DFT results

Crystal	Symmetry	Case	Method	Remark	E_f [eV/atom]
F6 Rh1 Sb1	Fm-3m, no. 225	-	DFT (r2SCAN)	-	-2.04
Ge1 S1 Se1 Sn1	Pm, no. 6	-	rev-vdW-DF2	-	-0.42
Ca1 Ge1 Mg1	F-43m, no. 216	-	PBEsol+D3	-	-0.53
Ta3WMo2	P4/mmm	-	PET-OMat-S (machine-learned potential)	-	-0.15
Cl1 S1 Y1	Pmmn, no. 59	-	r2SCAN+D3(BJ)	-	-2.59
N1 Ta2 Zr1	P4/nmm, no. 129	-	DFT (r2SCAN)	-	-0.94
Cl4 Cu1 Rb1	C2/c, no. 15	-	r2SCAN+rVV10	-	-1.22
Pt1 Ru1 V2	Pmmm, no. 47	periodic 1/1 multilayer	SCAN+rVV10	doubtful: it includes the strain energy of another functional's geometry	-0.51
B6 Li1 Mo1 Nb1 V1	Pnma, no. 62	-	DFT (r2SCAN)	-	-0.57
Ca3.75Sr1.25Si3	I4/mcm, no. 140	random mixed crystal	DFT (r2SCAN)	-	-0.53
Ca2Pt4CuSi3	P-4m2	-	DFT (r2SCAN)	-	-0.93
Co5 Rh4	I4/mmm, no. 139	-	DFT (PBEsol)	-	0.08